## Cd1 O1 S1 Sr1 in P63mc, #186
r2SCAN shifted to the HSE06 gap results
onset of direct absorption at 1 per μm: 3.03 eV
computed onset above band gap: 0.03 eV
onset of direct absorption at 10 per μm: 3.96 eV
direct absorption at 589 nm: 0.00 per μm
efficiency of an ideal solar cell 0.5 μm thick by direct absorption: 4.2 %